* KAuSn3 [I4mm]: r²SCAN density of states at the Fermi level with spin-orbit coupling 0.38 per eV per atom